First-principles data

We ran r²SCAN+rVV10 on monoclinic Cm₃O₃(BO₃) [C2/m] and found that its site magnetic moment (max.) is 6.35 Bohr magnetons, its J_s is 0.00 T and its energy of the lowest non-ferromagnetic order relative to the ferromagnetic state is -26 meV per magnetic atom.
We ran PET-MAD-S 1.6 (machine-learned potential) on trigonal CuRh [P3̄m1] (keeping the RuRh lattice) (remark: without LO-TO splitting) and found that its highest optical phonon frequency at Γ is 210 cm⁻¹.
When tetragonal B₂NAs [P4̄m2] ((001) in-plane biaxial strain of +1%) is calculated with DFT-PBEsol, the B_0 is 194 GPa.
We ran PBE+D3(BJ) on a free-standing 2D crystal of monoclinic ordered Mg₀.₅Zn₀.₅Br₂ [P2/m] (1 layer thick) and found that its energy of cleavage is 0.2 J/m^2.